DFT results

Q: What does DFT (r2SCAN) give for Cr2ZnC in No. 194?
A: The magnetic moment per formula unit is 0.00 μB.

Task: estimate the DFT (r2SCAN) result for NaSi2BO6 in C2.
Answer: magnetic moment per formula unit 0.00 μB

Q: What does r2SCAN+rVV10 give for Sr2VN3 in No. 15?
A: The magnetic moment per formula unit is 0.00 μB.

Task: estimate the B3LYP result for Heusler Co2MnSi.
Answer: magnetic moment per formula unit 5.01 μB